Simulation summary

Ca-Mn-Bi compound CaMn₂Bi₂ (P2₁/m) by r²SCAN shifted to the HSE06 gap => static index of refraction (electronic only) 4.09, high-frequency dielectric constant 16.8, n at 589 nm 4.01, long-wavelength birefringence 0.357, birefringence at a wavelength of 589 nm 0.467, direct absorption edge (α = 1 μm⁻¹) 0.63 eV
CrAmO₆ (chromium americium oxide) (C2) by r²SCAN+rVV10 shifted to the HSE06 gap => static index of refraction (electronic only) 2.24, high-frequency dielectric constant 5.04, n at 589 nm 2.39, long-wavelength birefringence 0.432, birefringence at a wavelength of 589 nm 0.569, direct absorption edge (α = 1 μm⁻¹) 2.52 eV